Ag15Ge2P15N32 (I-4); HSE06; magnetic moment per formula unit: 0.00 μB
TaCO4 (P21/c); r2SCAN+rVV10; total spin moment: 0.00 μB/formula unit
FeS (I-4m2); r2SCAN+rVV10; total spin moment: 0.00 μB/formula unit
Ag8Cd4SnSi3Te8Se8 (C2); r2SCAN+rVV10; net magnetic moment: 0.00 μB per formula unit
LiAlSe2 (Pmc21); HSE06; net moment: 0.00 μB/formula unit
ZrNi4As2 (P42/mnm); r2SCAN (remark: the magnetic order is undecided); net magnetic moment: 0.59 μB/formula unit
SrCa2MnN3 (P21/m); r2SCAN; magnetic moment: 2.00 μB/formula unit
BaFeO3 (P63/mmc); r2SCAN; total magnetic moment: 0.00 μB per formula unit